First-principles data

At the r2SCAN meta-GGA level, tetragonal Ni2Cu [I4/mmm] shows a magnetic moment of 0.00 μB per formula unit. According to r²SCAN+rVV10, orthorhombic AgAsSe3 [P212121] has a magnetic moment of 0.00 μB per formula unit. According to HSE06 hybrid DFT, CdIn2GeP4 [I-42m] has a magnetic moment of 0.00 μB per formula unit. According to r²SCAN+rVV10, monoclinic TcClF3 [P21/c] has a magnetic moment of 0.00 μB per formula unit.